DFT results

Within DFT-r2SCAN, ullmannite-type PdSbS [P213] is found to have a mean on-site force constant Φii of Pd of 127 N/m, a mean on-site force constant Φii of Sb of 152 N/m and a mean on-site force constant Φii of S of 104 N/m.
Pd2ZrO6 [P-31m] was studied in DFT-r2SCAN, where its mean on-site force constant Φii of Pd equals 618 N/m, its mean on-site force constant Φii of Zr equals 229 N/m and its mean on-site force constant Φii of O equals 227 N/m.
Within r²SCAN+U, MgFeSiO4 olivine is found to have a mean on-site force constant Φii of Mg of 176 N/m, a mean on-site force constant Φii of Fe of 153 N/m, a mean on-site force constant Φii of Si of 734 N/m and a mean on-site force constant Φii of O of 285 N/m.
anticotunnite Li2S was studied in DFT-r2SCAN, where its mean on-site force constant Φii of Li equals 47 N/m and its mean on-site force constant Φii of S equals 93 N/m.